Calculated properties

At the DFT-r2SCAN level, chalcopyrite silver gallium selenide (element: Ag) shows a r2SCAN ω$_{min}$ over optical modes at Γ and cell-doubling modes of 25 cm^-1.